First-principles data

crystal  method  remark  result
SrS(100)/GaP(110)  r2SCAN+rVV10 with HSE06 band edges  -  valence offset (film less substrate) -0.387 eV; conduction offset (film less substrate) 0.817 eV
SrTiO3(110)/SrCN2(01-12)  r2SCAN+rVV10 with HSE06 band edges  -  valence offset (film less substrate) -0.53 eV; conduction offset (film less substrate) -1.60 eV
LiC(101)/hexagonal MoTe2(0001)  r2SCAN+rVV10 with HSE06 band edges  -  valence offset (film less substrate) -1.21 eV; conduction offset (film less substrate) 2.22 eV
Ca2ZnN2(001)/SrZnF4(001)  r2SCAN+rVV10 with HSE06 band edges  -  valence offset (film less substrate) 6.72 eV; conduction offset (film less substrate) 0.658 eV
InGaN2(010) [wurtzite (10-10)]/Se(10-10)  r2SCAN+rVV10 with HSE06 band edges  -  valence offset (film less substrate) -1.09 eV; conduction offset (film less substrate) -1.08 eV
CaMoO4(101)/CaWO4(101), coincidence cell 2  r2SCAN+rVV10 with HSE06 band edges  -  valence offset (film less substrate) -0.117 eV; conduction offset (film less substrate) -0.878 eV
SrS(100)/CuInSe2(110)  r2SCAN+rVV10 with HSE06 band edges  -  valence offset (film less substrate) -0.650 eV; conduction offset (film less substrate) 2.02 eV
BeO(0001)A/ilmenite-type CaSnO3(0001)  r2SCAN+rVV10 with HSE06 band edges  -  valence offset (film less substrate) 1.71 eV; conduction offset (film less substrate) 6.51 eV
ScNiSb(110)/Mg2Si(110)  r2SCAN+rVV10 with HSE06 band edges  -  valence offset (film less substrate) 0.435 eV; conduction offset (film less substrate) 0.257 eV
SrCN2(01-12)/CaCN2(11-20)  r2SCAN+rVV10 with HSE06 band edges  -  valence offset (film less substrate) 0.28 eV; conduction offset (film less substrate) -0.16 eV
P-3m1 SrZn2As2(10-11) on P-4m2 AlGaAs2(100) [zincblende (110)]  r2SCAN+rVV10 with HSE06 band edges  -  valence offset (film less substrate) 0.49 eV; conduction offset (film less substrate) -0.17 eV
GaP(100)/AlInAs2(001) [zincblende (100)]  r2SCAN+rVV10 with HSE06 band edges  -  valence offset (film less substrate) -0.0276 eV; conduction offset (film less substrate) 0.787 eV
ScN(100)/AlN(10-10)  r2SCAN+rVV10 with HSE06 band edges  -  valence offset (film less substrate) 1.85 eV; conduction offset (film less substrate) -2.87 eV
SmSI(0001)/TiO2(101) (P4_2/mnm)  r2SCAN+rVV10 with HSE06 band edges  4f levels left out  valence offset (film less substrate) 0.77 eV; conduction offset (film less substrate) 0.57 eV
NaHoS2(10-14)/BaO(100)  r2SCAN+rVV10 with HSE06 band edges  4f levels left out  valence offset (film less substrate) 1.29 eV; conduction offset (film less substrate) 1.17 eV
Y2Ti2O7(110)/Cu2SiS3(010)  r2SCAN+rVV10 with HSE06 band edges  -  valence offset (film less substrate) -2.78 eV; conduction offset (film less substrate) -0.789 eV
AlF3(01-12)/Ba2HfS4(001)  r2SCAN+rVV10 with HSE06 band edges  -  valence offset (film less substrate) -5.34 eV; conduction offset (film less substrate) 3.78 eV
XeF4(11-1)/ZrSiO4(110)  r2SCAN+rVV10 with HSE06 band edges  -  valence offset (film less substrate) -0.471 eV; conduction offset (film less substrate) -2.31 eV
CaPdF6(01-12)/ferroelectric orthorhombic ZrO2(210)  r2SCAN+rVV10 with HSE06 band edges  -  valence offset (film less substrate) -2.21 eV; conduction offset (film less substrate) -3.27 eV
RbSmO2(10-14)/trigonal La2O3(0001)  r2SCAN+rVV10 with HSE06 band edges  4f levels left out  valence offset (film less substrate) 0.168 eV; conduction offset (film less substrate) -0.221 eV
c-BN(100)/Ba2ZrO4(001)  r2SCAN+rVV10 with HSE06 band edges  -  valence offset (film less substrate) 1.42 eV; conduction offset (film less substrate) 2.61 eV
InBr(111)/Ta3N5(001)  r2SCAN+rVV10 with HSE06 band edges  -  valence offset (film less substrate) 1.82 eV; conduction offset (film less substrate) 0.889 eV
LiCl(100)/Bi12GeO20(100)  r2SCAN+rVV10 with HSE06 band edges  -  valence offset (film less substrate) -1.08 eV; conduction offset (film less substrate) 3.44 eV
GeSb2Te4(0001)/CaBr2(100)  r2SCAN+rVV10 with HSE06 band edges  -  valence offset (film less substrate) 3.91 eV
CaO(100)/Rb2Se(110), coincidence cell 2  r2SCAN+rVV10 with HSE06 band edges  -  valence offset (film less substrate) -0.705 eV; conduction offset (film less substrate) 1.98 eV
TiO2(112) (I4_1/amd)/Sb2S3(100)  r2SCAN+rVV10 with HSE06 band edges  -  valence offset (film less substrate) -2.62 eV; conduction offset (film less substrate) -0.81 eV
hexagonal GaN(10-10)/AlInN2(010) [wurtzite (10-10)]  r2SCAN+rVV10 with HSE06 band edges  -  valence offset (film less substrate) 0.0444 eV; conduction offset (film less substrate) 0.729 eV
P-3m1 AgScSe2(10-10) on R-3m YOF(0001)  r2SCAN+rVV10 with HSE06 band edges  -  valence offset (film less substrate) 3.79 eV; conduction offset (film less substrate) -1.52 eV
Sb2Te2Se(0001)/InP(111)A, coincidence cell 2  r2SCAN+rVV10 with HSE06 band edges  -  valence offset (film less substrate) -0.219 eV; conduction offset (film less substrate) -1.39 eV
F-43m InAs(100) on P-4m2 CdZnTe2(001) [zincblende (100)], fit 4  r2SCAN+rVV10 with dielectric-dependent hybrid r2SCAN band edges  not checked against measurements  valence offset (film less substrate) 0.02 eV; conduction offset (film less substrate) -1.50 eV
InGaP2(001) [zincblende (100)]/CdSnP2(100), coincidence cell 4  r2SCAN+rVV10 with dielectric-dependent hybrid r2SCAN band edges  not checked against measurements  valence offset (film less substrate) -0.04 eV; conduction offset (film less substrate) 0.57 eV
P-3m1 CaO2H2(0001) on P21/m V2O5(001)  r2SCAN+rVV10 with HSE06 band edges  -  valence offset (film less substrate) 1.65 eV; conduction offset (film less substrate) 4.96 eV